First-principles data

crystal, symmetry, case, functional, ZPL position for hole capture by a center of charge -1 [eV], lattice relaxation energy for hole capture by the -1 charge state [eV], avg. phonon energy (h⁺ capture at q = -1) [meV], "Huang–Rhys factor S (lower bound, hole capture, q = -1)", classical nonradiative hole-trapping barrier (defect charge -1 before capture) [eV], PL band maximum ħω_max for radiative capture of a VBM hole in charge state -1 [eV]
Bi2Mg4O9, "P-3c1, #165", "N substituting for O, site 6f at 0.3 0 0.25", r²SCAN with HSE06 band edges, 2.24, 0.84, 55, 15.3, 0.58, 1.40